Simulation summary

DFT (r2SCAN) gives PtSr2SbO6 [C2/m] a magnetization M of 0.00 μ_B/atom.